When tetragonal strontium titanate is calculated with MACE-MPA-0 (machine-learned potential), the conventional cell volume (20 atoms) is 245.0 Å³.

When AlNiCoMn in P4mm, no. 99 is calculated with GGA-PBEsol, the volume of the conventional unit cell (4 atoms) is 46.08 Å³.

When PdMg₂ in Fm3̄m, no. 225 is calculated with rVV10, the cell volume V is 252.6 Å³ and the number of formula units Z is 4.

We ran GGA-PBEsol on Hg₃MgTeSe₃ in Cm, no. 8 and found that its unit-cell volume is 472.7 Å³, its number of formula units Z is 2 and its volume per atom is 29.54 Å³.

When Al₂Ca₃As₄ in C2/c, no. 15 is calculated with r²SCAN, the cell volume (36 atoms) is 870.8 Å³.

We ran r²SCAN on ZnBeSi2N4 in Pc and found that its cell volume is 148.8 Å³ and its number of atoms in the cell is 16.

We ran PET-MAD-S 1.6 (machine-learned potential) on AgLiNa₃Cl₃Br₂ in Imm2, no. 44 and found that its volume of the unit cell (Z = 2) is 450.0 Å³.

We ran r2SCAN+rVV10 on TaFe₃Se₅ in P1̄, no. 2 and found that its conventional cell volume (18 atoms) is 384.5 Å³.